formula & space group & case & observed & functional & VBM depth below vacuum [eV] \\
\hline
Cs2SnI6 & Fm-3m & (110) surface, ending in half a plane of I over Cs2SnI2, from the bulk band edges & Cs2SnI6 (Fm-3m): surface ionisation energy = 5.92 eV (approximate value, X-ray photoelectron spectroscopy) & HSE06 & 6.6 \\
PtGaTaO$_{6}$ & P4$_{2}$nm & (110) surface plane, outermost layer 3 O, subsurface Pt$_{2}$Ga$_{2}$Ta$_{2}$O$_{6}$, from the bulk band edges & - & HSE06 & 8.4 \\
ordered Hg$_{0.25}$Zn$_{0.75}$S & P3m1 & (11$\bar{2}$0) surface plane, 5.8 Å thin film & - & r²SCAN+rVV10 & 6.3 \\
LiMg$_{4}$Os$_{2}$H$_{13}$ & P6$_{3}$/mmc & (10$\bar{1}$0) surface plane, outermost layer half a plane of Mg$_{4}$H$_{6}$, subsurface 4 H, from the bulk band edges & - & r2SCAN & 5.1 \\